Simulation summary

DFT-r2SCAN predicts that the inner-shell 3d electrons of La atoms in orthorhombic In$_{4}$NiLa in Cmcm (reference: fcc lanthanum, in space group 225) has an initial-state contribution to the core-level shift of 0.24 eV.